{"compound": "rhombohedral KNa2Au3As2", "space_group": "R-3m, #166", "method": "LDA", "volume of the conventional unit cell (hexagonal axes) [Å³]": 536.3, "number of atoms in the cell": 24}